Formula  Space group  System  Functional  Remark  Result  lab value
Hf4GaAl  P4/mcc  -  r2SCAN  -  magnitude of C_Q(Ga) 32.1 MHz; Ga NQR frequency ν_NQR (highest line) 16.0 MHz; Al-site V_zz 1.43 ×10²¹ V/m²; η_Q(Al) 0.00; magnitude of C_Q(Al) 5.05 MHz; Al NQR frequency ν_NQR (highest line) 1.52 MHz  -
Hf4InAlC2  P-6m2  -  r2SCAN  -  In-site V_zz -25.8 ×10²¹ V/m²; η_Q(In) 0.00; magnitude of C_Q(In) 482 MHz; In NQR frequency ν_NQR (highest line) 80.3 MHz; Al-site V_zz -5.23 ×10²¹ V/m²; η_Q(Al) 0.00  -
orthorhombic GeS  Pnma  -  LDA  doubtful: it relaxed to a cell whose proportions differ from the given one's by over 8%  calculated band gap E_g 0.7 eV  band gap 1.65 eV (orthorhombic, direct)
ScTiN2  P4/mmm  -  r2SCAN  metallic, and in good metals electrons carry most of the heat  ratio of bulk modulus to shear modulus 1.30; speed of sound (longitudinal) 10.2 km s⁻¹; speed of sound (transverse waves) 6.30 km s⁻¹; average speed of sound 6.96 km s⁻¹; θ_Debye 951 K; κ_L,min 2.7 W/m·K  -
Y2TeSe  R3m  -  r²SCAN+rVV10  -  ⟨q_Bader⟩(Y) 1.61 e; ⟨q_Bader⟩(Te) -1.44 e; ⟨q_Bader⟩(Se) -1.78 e  -
LiLa(CN2)2  P21/m  at 600 K  r2SCAN  -  lattice component of thermal conductivity (κ_l) 2.1 W/m·K; lattice thermal conductivity κ_pure of isotopically pure material 2.1 W/m·K; phonon thermal conductivity for a grain size of 100 nm 1.9 W/m·K; lattice thermal diffusivity 0.79 mm²/s; constant-volume heat capacity 2.70 MJ/(m³ K); anharmonic linewidth/frequency (heat-capacity-weighted, %) 7.3  -
LiOsCl6  C2/m  -  r²SCAN+rVV10  -  Li-site V_zz 0.137 ×10²¹ V/m²; magnitude of C_Q(Li) 0.132 MHz; Li NQR frequency ν_NQR (highest line) 0.066 MHz  -
Na3GaCr3O8  R-3m  -  r²SCAN+U  -  calculated band gap E_g 0.0 eV  -
Ba2ZnGa4Al3  P-4m2  -  r2SCAN  -  electron-phonon resistivity at 300 K 30 μΩ·cm  -
V5Pt  C2/m  -  r2SCAN  -  (ρλ)_max (worst transport axis) 12.9 ×10⁻¹⁶ Ω m²  -
C12H18Cl4N2OZn  P-1  -  r²SCAN+rVV10  -  m_h at 3° to [100] 1.9 m0; m_h* (11° from b*) 25 m0  -
ScAgSSe  Cm  -2% biaxial strain in the (010) plane  PBEsol on HSE06 bands + SOC  -  direction-averaged μ_e at 300 K 59.00 cm² V⁻¹ s⁻¹; mean mobility of electrons parallel to the strained plane at T = 300 K 52.02 cm² V⁻¹ s⁻¹; electron mobility perpendicular to the strained plane at 300 K 72.97 cm² V⁻¹ s⁻¹; p-type carrier mobility at 300 K (orientational average) 130.2 cm² V⁻¹ s⁻¹; average hole mobility in the strained plane at 300 K 91.95 cm² V⁻¹ s⁻¹; hole drift mobility perpendicular to the plane of strain (T = 300 K) 206.8 cm² V⁻¹ s⁻¹  -
TiTa3Si2  Fmm2  +1.5% biaxial strain in the (001) plane, other dimensions held  PET-OMat-S (machine-learned potential)  -  min. optical phonon freq. at Γ (imag. as negative) 98.19 cm^-1  -
MnNi3  P63/mmc  -  r2SCAN  -  ΔH_f -0.2 eV atom⁻¹  -
AuSbOS  P21  -  r2SCAN  -  E_above_hull 49 meV per atom; E_coh per atom 3.58 eV atom⁻¹; theoretical density 6.34 g/cm3; heat of formation with spin-orbit effects included -0.627 eV atom⁻¹  -
KMgP  P4/nmm  (101) face, K termination above Mg, from the bulk band edges  r2SCAN  -  surface electron affinity (EA) 0.5 eV  -
LaNi2  C2/m  -  r2SCAN  -  optical reflectivity R at 450 nm 56 %; optical reflectivity R at 550 nm 55 %; optical reflectivity R at 633 nm 56 %; optical reflectivity R at 650 nm 56 %  -
Cs2SrZnCl6  Fm-3m  -  r²SCAN+rVV10  -  E_above_hull 44 meV per atom; E_coh per atom 3.57 eV atom⁻¹; theoretical density 3.58 g/cm3  -
Ba2VO4  P21/c  -  r²SCAN+U  -  valence band effective density of states N_v at 300 K 1.2e+21 per cm³; valence-band separation E_v1 − E_v2 within the VBM spin channel 0.00 eV; absolute energy difference between the majority- and minority-spin VBMs 2.99 eV  -
Zr3Zn2O  P4132  -  r2SCAN  -  d ln M/d ln V 5.70; bulk modulus B 134 GPa  -
C12H38CuN16O12  P-1  -  r²SCAN+rVV10  -  valence-band separation E_v1 − E_v2 within the VBM spin channel 0.36 eV; absolute energy difference between the majority- and minority-spin VBMs 0.34 eV  -
Rb2CePaTe4  P2/m  -  r²SCAN+rVV10  -  ⟨q_Bader⟩(Rb) 0.77 e; ⟨q_Bader⟩(Ce) 1.67 e; ⟨q_Bader⟩(Pa) 1.81 e; ⟨q_Bader⟩(Te) -1.26 e  -
Co7TaO12  P1  -  r²SCAN+U  -  theoretical density 6.66 g/cm3; energy above the convex hull of competing phases 142 meV per atom  -
LuPdAl  Pnma  -1.5% uniaxial strain along [001]  r2SCAN  -  longest Pd–X distance (X = first-shell neighbor) 3.033 Å; average transverse strain 0.573 %  -
Y2CrGaC  P4/mmm  -  r2SCAN  -  optical reflectivity R at 450 nm 47 %; optical reflectivity R at 550 nm 50 %; optical reflectivity R at 633 nm 48 %; optical reflectivity R at 650 nm 48 %  -
BaTa2O6  P-31m  hydrogen interstitial (H_i), in the growth that favours it most  r²SCAN with HSE06 band edges  -  defect formation energy ΔH_D,q (q = +1, E_F = E_V) -2.35 eV; defect formation energy ΔH_D,q (q = -1, E_F = E_V) 5.78 eV  -
V3Mo2  R-3m  (11-20) face, 8.5 Å film  HISS  -  work function φ 4.7 eV  -
BaPb3Te4  Cmmm  -  r²SCAN shifted to the HSE06 gap + SOC  -  long-wavelength limit of the optical refractive index n_∞ 4.25; high-frequency dielectric constant 18.0; n at 589 nm 4.60; birefringence in the long-wavelength limit 0.163; birefringence at 589 nm 0.368; optical absorption edge at 1 μm⁻¹ (direct transitions only) 0.67 eV  -
Ir(111)/Sn-ended CaSnO3(010) (orthorhombic perovskite structure)  -  -  r²SCAN+rVV10 with HSE06 band edges  -  n-type SBH 1.85 eV  -
half-Heusler TaRhSn  -  -  r2SCAN  signs depend on the cell's orientation  Pockels coefficient r41 -1.91 pm/V  -
C6H10N8S2  C2/c  -  r²SCAN+rVV10  -  n-type DOS effective mass 6.4 m0; N_c at 300 K 4.1e+20 per cm³; ΔE to next CB 0.00 eV; m_h* 3.6 m0; m_dh* 7.9 m0; valence band effective density of states N_v at 300 K 5.5e+20 per cm³  -
Bi3PdO7  C2221  -  r2SCAN  -  Bi 6s partial density of states at the Fermi level per eV per Bi atom 0.28; Bi 6p partial density of states at the Fermi level per eV per Bi atom 0.028; Pd 4d partial density of states at the Fermi level per eV per Pd atom 0.50; O 2p partial density of states at the Fermi level per eV per O atom 0.43  -